Computed values

Lu5Sn3 in P63/mcm | r2SCAN meta-GGA | cell volume V (16 atoms): 418.2 Å³ | volume per atom: 26.14 Å³